Formula  Symmetry  System  Theory  Remark  Result
Ni3Ru3Ge2Si2  Cm, #8  +1% biaxial strain in the (010) plane  DFT-r2SCAN  -  a-axis lattice constant 12.52 Å; lattice parameter b 3.800 Å; lattice parameter c 6.991 Å; crystal density 8.155 g cm⁻³; mean nearest-neighbour (NN) spacing 2.359 Å; minimum first-shell coordination distance d_min of Ru 2.392 Å
RhCoSc2  P4/mmm, #123  -  DFT-r2SCAN  -  ħω_p (intraband, unscreened) 4.20 eV; lowest principal unscreened plasma frequency 4.00 eV; lowest plasmon energy 12.59 eV; total solar absorptance of an opaque surface 46 %; luminous transmittance of a 10 nm thick film 34 %; width of the photon-energy range with hyperbolic dispersion 0.00 eV
AlPt9Zr2  P4/mmm, #123  -  DFT-r2SCAN  -  C11 335 GPa; C12 196 GPa; C13 196 GPa; C33 335 GPa; C44 126 GPa; C66 124 GPa
La2Al3Si  Pmm2  -  DFT-PBEsol  -  incompressibility 73 GPa
SnHfS4  P2/m, #10  -  r2SCAN+SOC  -  spin splitting ΔEVB 0.00 meV; k-linear spin-splitting coefficient of the valence band 0.00 eV Å; conduction-electron spin splitting 0.00 meV; k-linear conduction-band spin-splitting coefficient 0.00 eV Å
CuPt6Ni  C2/m, #12  -  DFT-r2SCAN  -  magnetic moment per atom 0.35 μB per atom
Ba2V2O7 (barium pyrovanadate)  C2/m, #12  electron transport  r2SCAN+SOC  -  max. power factor/τ (T = 300 K) 14 ×10¹⁰ W/(m K² s); max. power factor/τ (T = 600 K) 17 ×10¹⁰ W/(m K² s); max. power factor/τ (T = 900 K) 15 ×10¹⁰ W/(m K² s)
Ga3BP3Sb  Amm2  on the lattice of Al3BP3Sb  AK13  -  mean electronic dielectric constant ε∞ 9.652; static refractive index n(0) averaged over directions 3.107
NaZn6Mo16TcO56  P1  -  DFT-HSE06  -  calculated band gap Eg 2.56 eV
Sr2SbBr  I41/amd, #141  (101) surface, 17.5 Å film  DFT-HSE06  -  CBM depth below vacuum 1.51 eV
O3-NaRhO2  R-3m  -  DFT-HSE06  -  magnetic moment per atom 0.00 μB per atom
Ca2Ba2IBr7  Cm, #8  -  rVV10  -  minimum optical phonon frequency ω_min at the Γ point (imaginary modes negative) 14.25 cm⁻¹
BiGdSr4O8  P2/m, #10  -  DFT-r2SCAN  -  formation energy per atom -2.68 eV per atom
CoPSe (cobalt phosphoselenide)  Pbca, #61  -  DFT-r2SCAN  -  C44 88.8 GPa; C55 101 GPa; C66 105 GPa
Th2H2TeSe2  R-3m, #166  -  r2SCAN+rVV10  -  E_exf per unit area 17.1 meV/Å²; exfoliation energy 36 meV/atom; exfoliation energy for a more favorable stacking order 17.7 meV/Å²
Cs2SnAs2  Ibam  holes  r2SCAN+SOC  The undoped crystal's own electrons and holes change the coefficient by 10 μV/K or more up to 10¹⁸ per cm³ at 900 K, and the second set's often at heavier doping and lower temperature too. Those values hang on the gap, and on giving electrons and holes the same relaxation time. r2SCAN usually makes a gap too narrow. HSE06 gives these bands a gap of 1.68 eV  300 K Seebeck coefficient when doped to 1e+18 carriers per cubic centimeter 501 uV/K; 300 K Seebeck coefficient when doped to 1e+19 carriers per cubic centimeter 305 uV/K; 300 K Seebeck coefficient when doped to 1e+20 carriers per cubic centimeter 131 uV/K; 300 K Seebeck coefficient when doped to 1e+21 carriers per cubic centimeter 52 uV/K
Sn2VTiS8  P-3m1, #164  -2.4% biaxial strain in the (0001) plane  HLE17  -  D(E) averaged from about 0.4 eV below to about 0.4 eV above EF 0.232 states/eV per atom; spin polarization near the Fermi level 71.25 %; maximum site-projected spin moment 1.869 μ_B
Ag2CuNpO6  C2/m  -  r2SCAN+U  -  intraband plasma frequency 1.20 eV; r.m.s. Fermi speed 1.63 ×10⁵ m/s; ρ·λ 60.7 ×10⁻¹⁶ Ω m²; lowest Drude plasma frequency 1.01 eV; maximum plasma frequency 1.32 eV; product of resistivity and electron mean free path along the most favourable axis 47.9 ×10⁻¹⁶ Ω m²
Ga4Mg4Ba3  Immm, #71  -  DFT-r2SCAN  -  Fermi-level density of states 0.71 per eV per atom
Ba2NbWO6  Fm-3m  -  r2SCAN+U  -  me* 0.70 m_e
Mn2Ge  P63/mmc, #194  arsenic-on-manganese substitution (11-fold site), 1 in 24  r2SCAN+rVV10  doubtful: it includes the strain energy of another functional's geometry  substitution energy E_sub 1.91 eV
V3FeO8  C2, #5  -  r2SCAN+U shifted to the HSE06 gap  -  n (λ = 589 nm, E at 32° to c) 1.90; nb(589 nm) 1.66; index of refraction at 31° to the a-axis for a wavelength of 589 nm 1.87
film of trigonal Te(10-10) on tetragonal LuPO4(100)  -  -  r2SCAN+rVV10 with HSE06 band edges  -  ΔEv (Te relative to LuPO4) 3.38 eV; ΔEc (Te relative to LuPO4) -4.50 eV
AgCa2Ge2Si  Fmmm, #69  -  DFT-r2SCAN  -  orbital-resolved DOS at EF for Ca 3d (eV⁻¹ per Ca atom) 0.17; orbital-resolved DOS at EF for Ag 4d (eV⁻¹ per Ag atom) 0.019; orbital-resolved DOS at EF for Ge 4s (eV⁻¹ per Ge atom) 0.009; orbital-resolved DOS at EF for Ge 4p (eV⁻¹ per Ge atom) 0.15; orbital-resolved DOS at EF for Si 3p (eV⁻¹ per Si atom) 0.12